Computed values

Formula  Symmetry  System  Functional  Remark  Midgap formation energy [eV]
ε-MoO3  -  O-site S (SO), defect on 2e at 0.6, 0.25, 0.18, at the chemical potentials of the phases the host would decompose to  r²SCAN+rVV10 with HSE06 band edges  -  3.18
CaMg2As2  P-3m1  interstitial Ca, in the growth that favours it most  r²SCAN with HSE06 band edges  further charges may be stable  1.44